First-principles data

When La2CuAg3Sn4 (No. 115) is calculated with DFT (r2SCAN), the plasma energy ħω_p is 4.23 eV, the root-mean-square Fermi velocity is 6.47 ×10⁵ m/s, the product of resistivity and mean free path is 19.1 ×10⁻¹⁶ Ω m², the lowest Drude plasma frequency is 3.17 eV, the maximum plasma frequency is 4.68 eV and the ρ0λ along the best axis is 15.9 ×10⁻¹⁶ Ω m².
We ran DFT (r2SCAN) on BaRh6Ge3Si (No. 187) and found that its plasma energy ħω_p is 2.95 eV, its root-mean-square Fermi velocity is 3.63 ×10⁵ m/s, its product of resistivity and mean free path is 23.0 ×10⁻¹⁶ Ω m², its lowest Drude plasma frequency is 2.83 eV, its maximum plasma frequency is 3.19 eV and its ρ0λ along the best axis is 21.7 ×10⁻¹⁶ Ω m².